Task: estimate the r2SCAN+rVV10 result for CaCd2Zn2Te5 (R3m).
Answer: atomic volume 33.4 Å^3/atom

Task: estimate the PBEsol result for CsCuS6 (P-1).
Answer: a 7.101 angstrom, unit-cell parameter b 10.755 angstrom, c-axis length 11.079 angstrom, lattice angle α 74.76 degrees, interaxial angle β 86.04 degrees and γ 77.67 degrees

Q: What does HSE06 give for holes trapped by the film itself in amorphous AlSiO (atomic ratio Al:Si:O = 25:12.5:62.5) (remark: this method missed its lab check; a learned potential made the glass; HSE06 spreads holes too much in silica)?
A: The 1σ site-to-site variation in the vertical trap level above EV, charge state change +1 to 0 is 0.58 eV.

Task: estimate the r²SCAN result for lithium yttrium orthoborate (P2_1/c).
Answer: electron mass 8° off the [10−1] direction 0.53 m₀, electron mass 3° off the [101] direction 0.78 m₀ and me*[010] 0.95 m₀

Q: What does r2SCAN+rVV10 shifted to the HSE06 gap give for TeS7Br2 (Pnma)?
A: The photon energy at which the direct absorption coefficient reaches 1 μm⁻¹ is 2.94 eV, the calculated E_onset − Eg is 0.01 eV, the photon energy at which the direct absorption coefficient reaches 10 μm⁻¹ is 3.16 eV, the direct absorption coefficient at 589 nm is 0.00 per μm and the ideal PCE at 0.5 μm absorber thickness (direct transitions only) is 5.2 %.

Task: estimate the r²SCAN result for neodymium sesquisulfide (Pnma).
Answer: phonon cut-off frequency ν_max 328 1/cm, average phonon frequency ⟨ω⟩ 180 1/cm, Debye temperature from the mean phonon frequency 345 K, largest phonon band gap 0 1/cm, vibrational energy at 0 K 33.4 meV per atom and specific isochoric heat capacity cv at T = 298 K 0.302 J g⁻¹ K⁻¹
Experimentally, it has a Debye temperature of 387 K (α, calorimetric, Debye fit to data above 150 K).

Task: estimate the r²SCAN result for calcium nitride (Ia-3) (T = 600 K).
Answer: median phonon group velocity (heat-carrying modes) 3.6 km/s

Q: What does PET-MAD-S 1.6 (machine-learned potential) give for GaAl4N2As3 (R3m) ((0001) in-plane biaxial strain of +0.75%)?
A: The lowest optical phonon frequency at Γ (imaginary shown as negative) is 55.18 1/cm.

Task: estimate the r²SCAN result for Sr2AuAl3 (Fmmm).
Answer: bulk modulus B0 44 GPa

Task: estimate the r²SCAN result for strontium dicarbide (Cmcm).
Answer: theoretical density 3.71 g cm⁻³ and cohesive energy 5.66 eV atom⁻¹
Measurements on SrC2 (I4/mmm) find a density of 3.19 g/cm³ (pycnometry).

Task: estimate the r²SCAN result for Zn2SeS (P3m1).
Answer: low-frequency dielectric constant 8.9

Q: What does r²SCAN give for BaAs3 (C2/m) ((001) in-plane biaxial strain of -0.8%)?
A: The lowest optical phonon frequency at Γ (imaginary shown as negative) is 40.47 1/cm.